1. InAl₂BAs₄ (space group Amm2), with the lattice vectors of InAl₂BP₄: DFT-HSE06 theoretical band gap 0.69 eV
2. NaRuFeP₂ (space group I4̄m2): WC theoretical band gap 0.00 eV
3. TlZnInS3 (space group P21/m): DFT-HSE06 theoretical band gap 2.17 eV
4. SbAs3O4F4 (space group P1): HSE06+D3(BJ) theoretical band gap 5.12 eV
5. Sr2CaSnO (space group P4/mmm), on the lattice of Sr2PbSnO: LAK theoretical band gap 0.00 eV
6. Pb3Bi2Te2Se4 (space group R-3m): HSE06+D3 theoretical band gap 0.50 eV
7. BaAl2Ge2O8 (space group C2/c): DFT-HSE06 theoretical band gap 5.93 eV
8. FrAuSe (space group Cmcm), (100) surface, 7.3 Å film: DFT-HSE06 theoretical band gap 2.46 eV
9. Pb₃Mg₂S₅ (space group R3̄m), with the lattice vectors of Pb₃Cd₂S₅: DFT-HSE06 theoretical band gap 1.29 eV
10. RbInP₂Se₇ (space group C2): DFT-HSE06 theoretical band gap 2.14 eV
11. In₄GaSn₂ (space group R3̄m): DFT-r2SCAN theoretical band gap 0.00 eV
12. Ca2LaMg3 (space group P4/mmm): DFT-r2SCAN theoretical band gap 0.00 eV